DFT results

According to SevenNet-0+D3(BJ) (machine-learned potential), Ga2SeS in P63mc has a unit cell volume of 185.5 Å³ and a number of formula units Z of 2.
At the r2SCAN+rVV10 level, RbNbTeO6 in P-4m2 shows a unit cell volume of 541.4 Å³, a number of formula units Z of 4 and a volume per atom of 15.04 Å³.
At the r²SCAN level, RbCr3As3 in P21/m shows a unit cell volume (14 atoms) of 334.7 Å³.
At the TPSS level, ZnSiN2 in P3m1 shows a unit cell volume of 42.46 Å³ and a number of formula units Z of 1.